Calculated properties

r2SCAN+rVV10 gives ferroelectric orthorhombic HfO₂(100) on top of Si₂N₂O(110) a work of separation per unit area of 2.84 J/m², a shortest interatomic distance across the interface of 1.66 Å and an interfacial dipole shift of -0.52 eV.

r2SCAN+rVV10 predicts that CuAlSe₂(110) on top of AlAs(110) has a work of separation per unit area of 1.51 J/m², a shortest interatomic distance across the interface of 2.34 Å and an interfacial dipole shift of 0.0949 eV.

r2SCAN+rVV10 predicts that BaCu₂S₂(100) on top of CaTiO₃(100) has a work of separation per unit area of 1.34 J/m², a shortest interatomic distance across the interface of 2.52 Å and an interfacial dipole shift of -1.03 eV.

r2SCAN+rVV10 predicts that P63/mcm Y5Si3(0001) on Pm-3m TiRu(111) has a work of separation per unit area of 3.93 J/m², a shortest interatomic distance across the interface of 2.40 Å and a contact potential difference of -0.43 eV.

r2SCAN+rVV10 predicts that MoN(112̄0) on top of VH₂(111) has a work of separation per unit area of 2.53 J/m², a shortest interatomic distance across the interface of 1.89 Å and a contact potential difference of -0.470 eV.

r2SCAN+rVV10 gives Pd₄Se(001) on top of cubic LaAlO₃(110), fit 3 (remark: this method failed a lab check: work of separation) a work of separation per unit area of 1.32 J/m².

r2SCAN+rVV10 predicts that P42/mnm TiO2(100) on P-4m2 AlGaAs2(001) [zincblende (100)] has a work of separation per unit area of 0.359 J/m², a shortest interatomic distance across the interface of 1.87 Å and an interfacial dipole shift of 0.654 eV.

r2SCAN+rVV10 predicts that Mg₃Nb₆O₁₁(011̄2) on top of Cu₂HgSiTe₄(001) has a work of separation per unit area of 1.20 J/m², a shortest interatomic distance across the interface of 1.98 Å and an interfacial dipole shift of -0.91 eV.